Simulation summary

Ba2Pd6SiP [R-3m, #166]; r2SCAN meta-GGA; barium electric field gradient (Vzz) -4.71 ×10²¹ V/m²; EFG asymmetry (Ba) 0.00; abs(CQ) for Ba 26.9 MHz; Ba NQR frequency ν_NQR (highest line) 13.4 MHz; silicon electric field gradient (Vzz) -5.47 ×10²¹ V/m²; EFG asymmetry (Si) 0.00
NaW2O5(AsO4) [P212121, #19]; r2SCAN meta-GGA; sodium electric field gradient (Vzz) -0.98 ×10²¹ V/m²; EFG asymmetry (Na) 0.90; abs(CQ) for Na 2.47 MHz; Na NQR frequency ν_NQR (highest line) 1.39 MHz; arsenic electric field gradient (Vzz) 5.43 ×10²¹ V/m²; EFG asymmetry (As) 0.75
ScFe2BC [Cmcm, #63]; r2SCAN meta-GGA; boron electric field gradient (Vzz) 0.86 ×10²¹ V/m²; EFG asymmetry (B) 0.16; abs(CQ) for B 0.844 MHz; B NQR frequency ν_NQR (highest line) 0.424 MHz; carbon electric field gradient (Vzz) -1.54 ×10²¹ V/m²; EFG asymmetry (C) 0.53
YCu2F8 [I422, #97]; r2SCAN meta-GGA; fluorine electric field gradient (Vzz) 14.7 ×10²¹ V/m²; EFG asymmetry (F) 0.18
CaIrZnGe [R3m, #160]; r2SCAN meta-GGA; calcium electric field gradient (Vzz) -2.83 ×10²¹ V/m²; EFG asymmetry (Ca) 0.00; abs(CQ) for Ca 2.80 MHz; Ca NQR frequency ν_NQR (highest line) 0.599 MHz; zinc electric field gradient (Vzz) 8.72 ×10²¹ V/m²; EFG asymmetry (Zn) 0.00
Sr2Ir3Al9 [Cmcm, #63]; r2SCAN meta-GGA; strontium electric field gradient (Vzz) 5.04 ×10²¹ V/m²; EFG asymmetry (Sr) 0.18; abs(CQ) for Sr 37.2 MHz; Sr NQR frequency ν_NQR (highest line) 6.18 MHz
La2Pt4Ga3 [Cmce]; r2SCAN meta-GGA; lanthanum electric field gradient (Vzz) 3.58 ×10²¹ V/m²; EFG asymmetry (La) 0.64; abs(CQ) for La 17.8 MHz; La NQR frequency ν_NQR (highest line) 3.65 MHz
C12H14N4S2 [P-1, #2]; r2SCAN+rVV10; sulfur electric field gradient (Vzz) -21.0 ×10²¹ V/m²; EFG asymmetry (S) 0.87; abs(CQ) for S 35.2 MHz; S NQR frequency ν_NQR (highest line) 19.7 MHz
LaYTe6 [Amm2, #38]; r2SCAN+rVV10; lanthanum electric field gradient (Vzz) 1.65 ×10²¹ V/m²; EFG asymmetry (La) 0.05; abs(CQ) for La 8.22 MHz; La NQR frequency ν_NQR (highest line) 1.76 MHz; yttrium electric field gradient (Vzz) -0.24 ×10²¹ V/m²; EFG asymmetry (Y) 0.59
CaZnOSe [Pnma, #62]; r2SCAN meta-GGA; calcium electric field gradient (Vzz) -3.83 ×10²¹ V/m²; EFG asymmetry (Ca) 0.52; abs(CQ) for Ca 3.78 MHz; Ca NQR frequency ν_NQR (highest line) 0.787 MHz; zinc electric field gradient (Vzz) -6.77 ×10²¹ V/m²; EFG asymmetry (Zn) 0.44
CsRb2Mo3F12 [R-3m, #166]; r2SCAN+U; cesium electric field gradient (Vzz) 8.82 ×10²¹ V/m²; EFG asymmetry (Cs) 0.00; abs(CQ) for Cs 0.731 MHz; Cs NQR frequency ν_NQR (highest line) 0.157 MHz; rubidium electric field gradient (Vzz) -3.72 ×10²¹ V/m²; EFG asymmetry (Rb) 0.00
RbAgBiCl6 [C2, #5]; r2SCAN+rVV10; rubidium electric field gradient (Vzz) -0.80 ×10²¹ V/m²; EFG asymmetry (Rb) 0.33; abs(CQ) for Rb 2.57 MHz; Rb NQR frequency ν_NQR (highest line) 1.31 MHz; silver electric field gradient (Vzz) -8.07 ×10²¹ V/m²; EFG asymmetry (Ag) 0.02
Cu2AuPSe4 [I-42m, #121]; r2SCAN meta-GGA; selenium electric field gradient (Vzz) 41.0 ×10²¹ V/m²; EFG asymmetry (Se) 0.15
Sc6AgTe2 [Pnma]; r2SCAN meta-GGA; silver electric field gradient (Vzz) 9.49 ×10²¹ V/m²; EFG asymmetry (Ag) 0.54
YCu3O4 [Pm-3n, #223]; r2SCAN+U; yttrium electric field gradient (Vzz) 0.00 ×10²¹ V/m²; copper electric field gradient (Vzz) 5.21 ×10²¹ V/m²; EFG asymmetry (Cu) 0.00; abs(CQ) for Cu 27.7 MHz; Cu NQR frequency ν_NQR (highest line) 13.8 MHz; oxygen electric field gradient (Vzz) -5.26 ×10²¹ V/m²
ThSc3Ru4 [R-3m, #166]; r2SCAN meta-GGA; thorium electric field gradient (Vzz) -2.23 ×10²¹ V/m²; EFG asymmetry (Th) 0.00; abs(CQ) for Th 168 MHz; Th NQR frequency ν_NQR (highest line) 50.3 MHz